formula  space group  theory  remark  result
In₂LaN₃  P3̄m1  PBE  -  unit-cell volume 90.51 Å³; number of formula units Z 1
Ag2AuGaF6  C2/m  HSE06  -  unit-cell volume (20 atoms) 300.4 Å³; volume per atom 15.02 Å³
SnBi₄S₄  C2/m  PET-OMat-S (machine-learned potential)  -  unit-cell volume 559.1 Å³; number of formula units Z 2; volume per atom 31.06 Å³
Sn₃HfS₈  R3̄m  MACE-MPA-0 (machine-learned potential)  -  unit-cell volume (hexagonal axes, 36 atoms) 862.2 Å³
Li3MoCl6  Cm  r²SCAN  -  unit-cell volume (40 atoms) 821.2 Å³; volume per atom 20.53 Å³
Bi₃Te₂O  P3̄m1  PBE+D4  -  unit-cell volume 337.9 Å³; number of formula units Z 2
Zn₃Ti₂Zr₃  P6₃/mcm  r²SCAN  -  unit-cell volume (16 atoms) 287.5 Å³
cubic GaBiO₃  -  SevenNet-l3i5 (machine-learned potential)  -  unit-cell volume (Z = 1) 59.08 Å³
Pd2MnSn  Fm-3m  optB86b-vdW  -  unit-cell volume 258.2 Å³; number of atoms in the cell 16
CuMnH₂  P4/mmm  r²SCAN  -  unit-cell volume (4 atoms) 31.84 Å³
SnCO₄  Cc  RPBE  doubtful: it relaxed to a cell whose proportions differ from the given one's by over 8%  unit-cell volume 324.8 Å³; number of atoms in the cell 24
Pa₂GeTe  R3̄m  r²SCAN+rVV10  -  unit-cell volume (hexagonal axes) 318.1 Å³; number of formula units Z 3; volume per atom 26.51 Å³
ZnW₆SiSe₆  P6̄  PBE  -  unit-cell volume 274.4 Å³; number of atoms in the cell 14
Ge2Sb2Te5  Cm  MACE-MPA-0 (machine-learned potential)  -  unit-cell volume 584.6 Å³; number of atoms in the cell 18
ilmenite-type TiNiO₃  -  PBEsol  -  unit-cell volume (hexagonal axes) 294.2 Å³; number of atoms in the cell 30; volume per atom 9.808 Å³
InAu₄  I4/m  PET-OMAD-S (machine-learned potential)  -  unit-cell volume (Z = 2) 176.8 Å³
Ta3NbAsP3  Cm  PET-OMAD-S (machine-learned potential)  -  unit-cell volume 254.1 Å³; number of formula units Z 2; volume per atom 15.88 Å³
WGa12  Im-3  SevenNet-l3i5 (machine-learned potential)  -  unit-cell volume 464.6 Å³; number of atoms in the cell 26; volume per atom 17.87 Å³
MoSTe  F4̄3m  PBEsol  -  unit-cell volume 1044 Å³; number of formula units Z 16; volume per atom 21.74 Å³
ZnNS₃  C2/m  LDA  -  unit-cell volume (Z = 4) 321.1 Å³; volume per atom 16.06 Å³
Mg₄La₃Sr  P4/mmm  PBEsol  -  unit-cell volume (Z = 1) 248.4 Å³; volume per atom 31.05 Å³
RhNi6Cu  P4/mmm  PET-OMat-S (machine-learned potential)  -  unit-cell volume (Z = 1) 90.96 Å³; volume per atom 11.37 Å³
B2 NiAl  Pm-3m  PBEsol  -  unit-cell volume 23.47 Å³; number of formula units Z 1; volume per atom 11.74 Å³
InAu₃  Pmmn  PET-OMAD-S (machine-learned potential)  -  unit-cell volume 142.8 Å³; number of formula units Z 2
Al₅Co₂Ti  I4/mmm  HSE12  -  unit-cell volume (16 atoms) 214.1 Å³
GaNiAu₂  P4/mmm  HSE06  -  unit-cell volume (4 atoms) 60.12 Å³; volume per atom 15.03 Å³
GaZn₄Pt₂Si  P6̄  r²SCAN  -  unit-cell volume 367.7 Å³; number of atoms in the cell 24
L12 Fe₃Ge  -  PBEsol  -  unit-cell volume (Z = 1) 46.55 Å³
TiWO5  I4mm  PBEsol+U  -  unit-cell volume (14 atoms) 244.7 Å³
SnC₇  P4̄3m  PET-OMAD-S+D3(BJ) (machine-learned potential)  -  unit-cell volume 62.85 Å³; number of formula units Z 1
AlOI  Pca2₁  HSE06+D3  -  unit-cell volume 262.6 Å³; number of atoms in the cell 12
RhPb  P6/mmm  r²SCAN  -  unit-cell volume 125.7 Å³; number of atoms in the cell 6; volume per atom 20.95 Å³